Within r²SCAN, Li2Cd2PAs (R3m) is found to have a volume of the conventional unit cell (hexagonal axes, 18 atoms) of 355.3 Å³.
OsTeSe (P21/c) was studied in r2SCAN+rVV10, where its volume of the conventional unit cell equals 240.1 Å³ and its number of formula units Z equals 4.
CdSr4O5 (C2/m) was studied in GGA-PBEsol, where its volume of the conventional unit cell equals 321.3 Å³ and its number of atoms in the cell equals 20.
Within LDA, BaSrPtZn (R3m) is found to have a cell volume (hexagonal axes) of 382.0 Å³ and a number of formula units Z of 3.
Within EAM (force field), NiCu5 (C2/m) is found to have a unit cell volume (12 atoms) of 140.2 Å³.
Within SevenNet-l3i5 (machine-learned potential), disilver tungstate (Fd-3m) is found to have a conventional cell volume of 864.2 Å³ and a number of atoms in the cell of 56.
Within r2SCAN+rVV10, Fr2Te2Se3 (C2/m) is found to have a volume of the unit cell (14 atoms) of 528.2 Å³.
Within GGA-PBEsol, Ir2CuPd (F222) is found to have a cell volume V of 216.2 Å³ and a number of atoms in the cell of 16.
Li6VAt8 (Fm-3m) was studied in r2SCAN+rVV10, where its unit cell volume (60 atoms) equals 1836 Å³.
As4GeS8 (F-43m) was studied in HSE, where its unit cell volume equals 1173 Å³, its number of atoms in the cell equals 52 and its volume per atom equals 22.55 Å³.
DyZnAl (P-62m) was studied in GGA-PBEsol, where its cell volume V equals 177.3 Å³ and its number of formula units Z equals 3.
YPd2Ga (Fm-3m) was studied in r2SCAN-L, where its unit-cell volume (16 atoms) equals 287.9 Å³.